Simulation summary

crystal & space group & theory & result \\
\hline
SnBi3As6 & R3m & r2SCAN+rVV10 & cell volume V (hexagonal axes, 30 atoms) 779.1 Å³ \\
defect chalcopyrite CdGa2Te4 & I-4 & r2SCANh & cell volume V 457.5 Å³; number of formula units Z 2 \\